crystal; space group; case; theory; electron mobility μn in the solar cell [cm²/(V s)]; hole mobility (μh) of the cell's absorber [cm²/(V s)]
ZnAl2SnAs4; I-42m; light: sun, lifetime: 1, gap: HSE06, bands: semilocal; AMSET (on r²SCAN's bands); 1028.7; 259.2
SiTe; Cmc21; light: sun, lifetime: 1, gap: HSE06, bands: semilocal; AMSET (on r²SCAN's bands); 237.3; 71.1
Cd4MgS5; I-4; -; AMSET (on r²SCAN+U's bands); 182.5; 11.7